According to r²SCAN, LaMgPtZn$_2$ in Imm2, No. 44 has a bare Drude plasma energy of 5.25 eV, a lowest unscreened intraband plasma energy over electric-field directions of 4.68 eV, a first (lowest) plasmon energy of 12.12 eV, a plasmonic figure of merit −ε′/ε″ at 633 nm of 0.62, a solar absorptivity of the opaque material of 32 % and a fraction of daylight transmitted by a 10-nm-thick film of 31 %.
At the r²SCAN+rVV10 level, C$_4$H$_5$IN$_4$O$_2$ in P$\bar{1}$, No. 2 shows a C11 of 14.3 GPa, a C12 of 8.8 GPa, a C13 of 11.4 GPa, a C22 of 53.0 GPa, a C23 of 7.4 GPa and a C33 of 30.2 GPa.
At the r²SCAN's bands fitted to HSE06's (with spin-orbit coupling) level, Ag$_2$HgSiTe$_4$ in I$\bar{4}$, No. 82 (temperature: 600, bands: hse06, carriers: holes, doping: 19) shows an energy gap E$_g$ of the band structure used, at the HSE06+SOC level of 0.88 eV.
At the r²SCAN+rVV10 level, As$_2$CdNa$_2$Sr in Pmc2$_1$, No. 26 shows an EFG V$_{zz}$ (Sr) of 2.92 ×10²¹ V/m², an electric field gradient asymmetry η at the strontium nucleus of 0.23, an abs(C$_Q$) for Sr of 21.5 MHz, a Sr NQR frequency ν$_{NQR}$ (highest line) of 3.57 MHz, an EFG V$_{zz}$ (Cd) of -5.99 ×10²¹ V/m² and an electric field gradient asymmetry η at the cadmium nucleus of 0.94.
At the r²SCAN level, Na$_6$Zn(SO$_4$)$_4$·2H$_2$O in P$\bar{1}$, No. 2 shows a G-modulus of 22.8 GPa, a Young's modulus E of 58.2 GPa, a Poisson's ratio (μ) of 0.28, a crystallographic density D$_x$ of 2.79 g/cm³, a bulk modulus under hydrostatic loading of 42.4 GPa and a universal anisotropy factor A$_U$ of 0.56.
According to r²SCAN+rVV10 with HSE06 band edges, Sr$_2$TiO$_4$(001) on a GaSb(100) substrate has a valence band offset (Sr$_2$TiO$_4$ relative to GaSb) of -3.44 eV and a conduction band offset (Sr$_2$TiO$_4$ relative to GaSb) of -0.515 eV.
At the r²SCAN level, CuGa$_8$In$_2$ in P4/mmm, No. 123 shows a compression modulus of 52 GPa.
At the r²SCAN level, Cu$_5$Eu in P6/mmm, No. 191 shows an absorptive part of the interband relative permittivity at 0.5 eV of 111, an absorptive part of the interband relative permittivity at 0.75 eV of 61, an absorptive part of the interband relative permittivity at 1 eV of 34, an absorptive part of the interband relative permittivity at 1.25 eV of 22, an absorptive part of the interband relative permittivity at 1.5 eV of 16 and an absorptive part of the interband relative permittivity at 2 eV of 10.
At the r²SCAN level, Ca$_{12}$PtZn$_6$ in Im$\bar{3}$, No. 204 shows an electric field gradient asymmetry η at the zinc nucleus of 0.85, an abs(C$_Q$) for Zn of 10.0 MHz and a Zn NQR frequency ν$_{NQR}$ (highest line) of 2.72 MHz.
In the lab, HfTiO4 (orthorhombic, Pbcn) shows an optical gap of 3.42 eV (film, annealed, indirect allowed transition, XPS Hf:Ti 0.38:0.62, optical absorption). At the DD-r²SCANH with spin-orbit coupling level, HfTiO$_4$ (hafnium titanate) in I4$_1$/a, No. 88 shows a theoretical E$_g$ of 5.45 eV.
According to r²SCAN, Mg$_6$MnSe$_8$ in Fm$\bar{3}$m, No. 225 has a volume per atom of 21.3 A^3/atom.
According to r²SCAN, Co$_3$FeZr$_4$ in I4/mmm, No. 139 has a net spin moment of 0.40 μ_B/atom.
At the r²SCAN level, Ni$_2$Si$_2$Sr in Cmcm, No. 63 shows an absorptive part of the interband relative permittivity at 0.5 eV of 23, an absorptive part of the interband relative permittivity at 0.75 eV of 17, an absorptive part of the interband relative permittivity at 1 eV of 16, an absorptive part of the interband relative permittivity at 1.25 eV of 20, an absorptive part of the interband relative permittivity at 1.5 eV of 20 and an absorptive part of the interband relative permittivity at 2 eV of 17.
According to r²SCAN, GdP$_7$ in P2$_1$/c, No. 14 has a volume per atom of 19.4 A^3/atom.
According to r²SCAN, In$_2$O$_6$SnZn in Ibca, No. 73 has a compression modulus of 166 GPa.
According to r²SCAN+rVV10, Ba$_2$BrHO in P3m1, No. 156 (at 600 K) has a lattice heat conductivity of 1.9 W/mK, a monoisotopic lattice thermal conductivity of 1.9 W/mK, a polycrystalline lattice thermal conductivity (100 nm grain size) of 1.7 W/mK, a lattice thermal diffusivity α$_L$ of 1.3 mm²/s, an isochoric volumetric heat capacity of 1.49 MJ/(m³ K) and an anharmonic linewidth/frequency (heat-capacity-weighted, %) of 5.9.
When MgSe (phase not stated) is measured, the cohesive energy is 662 kJ/mol (heats of formation). When MgSe (rock salt, Fm-3m) is measured, the density is 4.21 g/cm³. At the r²SCAN level, MgSe in Cmc21 shows a crystallographic density D$_x$ of 3.35 g/cm³, an energy relative to the most stable decomposition products of 38 meV atom⁻¹ and an atomization energy per atom of 3.55 eV atom⁻¹.
At the r²SCAN level, BaCu$_4$Te$_3$ in Cmcm, No. 63 shows an EFG V$_{zz}$ (Ba) of 4.68 ×10²¹ V/m², an electric field gradient asymmetry η at the barium nucleus of 0.32, an abs(C$_Q$) for Ba of 26.7 MHz and a Ba NQR frequency ν$_{NQR}$ (highest line) of 13.6 MHz.
According to r²SCAN, Cd$_3$Cs$_4$F$_{12}$Rb in Im$\bar{3}$m, No. 229 has a volume per atom of 19.5 A^3/atom.
At the r²SCAN shifted to the HSE06 gap level, CaCeF$_8$Li$_2$ in I$\bar{4}$, No. 82 shows a refractive index at 589 nm (E ⊥ c) of 1.58 and a refractive index for 589 nm light polarised parallel to the c-axis of 1.61.
According to r²SCAN, SeTe$_2$Y in Cmcm, No. 63 has a spin polarization of the current (negative for minority spin) of 0.00 %, a ħω_p (minimum over directions) of 0.42 eV, a highest Drude plasma frequency along any direction of 8.14 eV, a ρ$_{0λ}$ of 19.3 10⁻¹⁶ Ω m², a ρλ along the best axis of 12.8 10⁻¹⁶ Ω m² and a r.m.s. velocity on the Fermi surface of 17.23 10⁵ m/s.
At the r²SCAN level, GeInO$_3$ in P$\bar{3}$1m, No. 162 shows a G-modulus of 48 GPa and a Young's modulus E of 126 GPa.
At the LDA level, beta-plumbic oxide in P4$_2$/mnm, No. 136 (+1.5% biaxial strain in the (110) plane, other dimensions held) shows a min. optical phonon freq. at Γ (imag. as negative) of 62.12 cm⁻¹.
According to rMS-RPBEl, the Ga$_2$LaSc$_2$ (100) surface in I4/mmm, No. 139 (6.6 Å film) has a WF of 2.98 eV.